Computed values

According to r2SCAN, a MoSi2 contact to Si(110), with Sc segregation has an interface energy of 1.14 J/m².
At the r2SCAN level, Ba4PtZn3 intermetallic (space group #25) shows a volume of 34.0 Å³ per atom.
According to r2SCAN, Na2Sr6Ni intermetallic (space group #225) has a work of adhesion to Mg(0001) by r2SCAN of 0.81 J/m², an energy of the interface with Mg(0001) by r2SCAN of 0.09 J/m² and a wetting ratio with Mg(0001) by r2SCAN of 0.667.
According to PET-OMAD-S (machine-learned potential), In2Sc3GaN6 (space group Pm) has a volume of 11.4 Å³ per atom.
At the r2SCAN+U level, La4Mn5Si4O22 (space group #12) shows an electron mass (along b) of 4.0 m_e.
According to r2SCAN+rVV10, the IrGe(001) (Pnma)/AlGaN2(100) (Pmc2_1) [wurtzite (11-20)] interface has a shortest distance across of 1.86 Å and an interface dipole of 0.175 eV.
According to r2SCAN, Mg5Au4Al4 intermetallic (space group #87) has a permittivity at 633 nm (ε1) of -21 and a permittivity at 633 nm (ε2) of 21.
At the r2SCAN level, the strontium nickel gallium germanide Sr2NiGa3Ge4 (space group #115) shows a states at the Fermi level per eV per atom of its element (Sr 4d) of 0.20, a states at the Fermi level per eV per atom of its element (Ni 3d) of 0.57, a states at the Fermi level per eV per atom of its element (Ga 4s) of 0.069, a states at the Fermi level per eV per atom of its element (Ga 4p) of 0.16, a states at the Fermi level per eV per atom of its element (Ge 4s) of 0.058 and a states at the Fermi level per eV per atom of its element (Ge 4p) of 0.27.
According to r2SCAN, Rb3TiOF5 (space group #107) has a mean Bader charge (Rb) of 0.91 e, a mean Bader charge (Ti) of 2.40 e, a mean Bader charge (O) of -1.12 e and a mean Bader charge (F) of -0.80 e.
According to HSE06 with spin–orbit coupling, holes in Te4O9 (space group R-3) has a Seebeck coefficient at 300 K (doping 1e+18 per cm³) of 693 μV/K, a Seebeck coefficient at 300 K (doping 1e+19 per cm³) of 495 μV/K, a Seebeck coefficient at 300 K (doping 1e+20 per cm³) of 297 μV/K and a Seebeck coefficient at 300 K (doping 1e+21 per cm³) of 111 μV/K.
At the PBEsol level, the titanium vanadium palladium germanide Ti2VPd3Ge3 (space group #38) (remark: not the ground state; doubtful) shows a resistivity at 300 K of 126.0 μΩ cm.
At the HSE06 with spin–orbit coupling level, hole carriers in ordered CuGaTe1.5S0.5 (space group #5) shows a highest power factor over relaxation time (with a coefficient of at least 100 microvolt per K, 300 K) of 5.6 ×10¹⁰ W/(m K² s) and a highest power factor over relaxation time (with a coefficient of at least 100 microvolt per K, 600 K) of 21 ×10¹⁰ W/(m K² s).